First-principles data

According to Boltzmann transport at a constant relaxation time (r²SCAN's bands fitted to HSE06's, with spin-orbit coupling), CdSb2 (cadmium antimonide) [I4_122, No. 98] (temperature: 300, bands: hse06, doping: 19) has a CRTA Seebeck coefficient α at 300 K for 10¹⁹ cm⁻³ electron doping of -107 μV/K, a transport effective mass at an electron density of 10¹⁹ cm⁻³ and 300 K of 0.16 m_e, a Nv*K* for 10¹⁹ electrons/cm³ at T = 300 K of 1.2, a peak thermoelectric power factor (PF) for electrons at 300 K with a constant relaxation time of 10 fs of 2.0 μW/(cm K²), a best-axis power factor S²σ at optimal electron doping at 300 K for a relaxation time of 10 fs of 3.5 μW/(cm K²) and an n-type power factor anisotropy at 300 K (best-axis peak over worst-axis value at the same doping) of 2.6.